First-principles data

1. Ba4InTaO8 (Cmmm): r²SCAN highest infrared-active longitudinal optical mode frequency 664 1/cm
2. Ba2RuO5 (I4mm): r²SCAN highest infrared-active longitudinal optical mode frequency 941 1/cm
3. Y2O2(CO3) (Cmcm): r²SCAN highest infrared-active longitudinal optical mode frequency 1577 1/cm
4. SrMn2(P2O7)2 (P-1, triclinic): r²SCAN+U and HSE06 highest infrared-active longitudinal optical mode frequency 1262 1/cm
5. Ca5Si2N6 (C2/c, monoclinic): r²SCAN highest infrared-active longitudinal optical mode frequency 946 1/cm
6. Ca2CuZn2P3 (P63/mmc, hexagonal): r²SCAN highest infrared-active longitudinal optical mode frequency 335 1/cm
7. K2FeF5 (Pnma, orthorhombic): r²SCAN+U and HSE06 highest infrared-active longitudinal optical mode frequency 582 1/cm
8. In3AsSe2S (Pmn21, orthorhombic): r²SCAN and r²SCAN+rVV10 highest infrared-active longitudinal optical mode frequency 320 1/cm
9. Ba2YFeO6 (Fm-3m, cubic): r²SCAN+U and HSE06 highest infrared-active longitudinal optical mode frequency 667 1/cm
10. Ba3ErRu2O9 (P63/mmc): r²SCAN and HSE06 highest infrared-active longitudinal optical mode frequency 733 1/cm
11. PtP2O7 (P-1, triclinic): r²SCAN highest infrared-active longitudinal optical mode frequency 1197 1/cm
12. SrPtO3 (Cmcm): r²SCAN highest infrared-active longitudinal optical mode frequency 651 1/cm
13. KNiAl2(PO4)3·2H2O (C2/c, monoclinic): r²SCAN+U and HSE06 highest infrared-active longitudinal optical mode frequency 3572 1/cm
14. Ca3Al2As4 (C2/c, monoclinic): r²SCAN highest infrared-active longitudinal optical mode frequency 367 1/cm
15. K3WO(SH)S3 (Pmn21, orthorhombic): r²SCAN and r²SCAN+rVV10 highest infrared-active longitudinal optical mode frequency 2634 1/cm
16. RbCaBr3 (Pnma, orthorhombic): r²SCAN and r²SCAN+rVV10 highest infrared-active longitudinal optical mode frequency 249 1/cm
17. Sr2NiN2 (I4/mmm): r²SCAN and HSE06 highest infrared-active longitudinal optical mode frequency 836 1/cm
18. AgMg2F5 (Cmcm, orthorhombic): r²SCAN highest infrared-active longitudinal optical mode frequency 579 1/cm
19. Na3Rh(NO2)6 (R-3m, rhombohedral): r²SCAN highest infrared-active longitudinal optical mode frequency 1538 1/cm
20. Nd3Sb5O12 (I-43m): r²SCAN highest infrared-active longitudinal optical mode frequency 694 1/cm
21. Nd(HCO2)3 (R3m, rhombohedral): r²SCAN highest infrared-active longitudinal optical mode frequency 3041 1/cm
22. NiSn(PO4)2 (P21/m, monoclinic): r²SCAN+U and HSE06 highest infrared-active longitudinal optical mode frequency 1285 1/cm
23. CaSn3S4 (Pm): r²SCAN and r²SCAN+rVV10 highest infrared-active longitudinal optical mode frequency 286 1/cm
24. AgZnPS4 (Pna21, orthorhombic): r²SCAN highest infrared-active longitudinal optical mode frequency 572 1/cm
25. tilasite (CaMg(AsO4)F): r²SCAN highest infrared-active longitudinal optical mode frequency 893 1/cm
26. Hf2ZrPt4Sb4 (I-42m, tetragonal): r²SCAN highest infrared-active longitudinal optical mode frequency 224 1/cm
27. Sr5V3O12Br (P63/m): r²SCAN highest infrared-active longitudinal optical mode frequency 907 1/cm
28. HgCrO4 (Cmcm): r²SCAN highest infrared-active longitudinal optical mode frequency 994 1/cm
29. V2SiO4 (Pnma): r²SCAN+U and HSE06 highest infrared-active longitudinal optical mode frequency 1042 1/cm
30. Ni7(TeO3)6Cl2 (R-3, rhombohedral): r²SCAN+U and HSE06 highest infrared-active longitudinal optical mode frequency 806 1/cm
31. SrCaMgSi2O7 (P21, monoclinic): r²SCAN highest infrared-active longitudinal optical mode frequency 1086 1/cm
32. MgV2O5 (Cmcm, orthorhombic): PBEsol+U highest infrared-active longitudinal optical mode frequency 1070 1/cm